First-principles data

## Fr2CuMoCl6 in #225
r²SCAN+U+rVV10 results
sizes of spin moments (with spin-orbit coupling, Mo): 2.23 μB

## CrMnNi4Sn2 in #166
r2SCAN results
sizes of spin moments (with spin-orbit coupling, Cr): 3.28 μB
sizes of spin moments (with spin-orbit coupling, Mn): 3.81 μB
net spin moment (with spin-orbit coupling): 8.37 μB per formula unit

## AcCuIrO5 in #2
r²SCAN+U results
sizes of spin moments (with spin-orbit coupling, Cu): 0.58 μB
sizes of spin moments (with spin-orbit coupling, Ir): 0.69 μB

## TaFePt6 in P4/mmm
r2SCAN results
sizes of spin moments (with spin-orbit coupling, Fe): 3.57 μB